First-principles data

HSE06 predicts that Pa3UO8 [R-3m, #166] has a calculated energy band gap of 0.0 eV.

HSE06 gives Zn2BeN2 [P6_3/mmc, #194] a calculated energy band gap of 0.8 eV.

PBE0 gives CsPbLaF6 [P3, #143] a calculated energy band gap of 7.4 eV.

r2SCAN+rVV10 predicts that K3Al2P3 [P21/m] has a calculated energy band gap of 2.1 eV.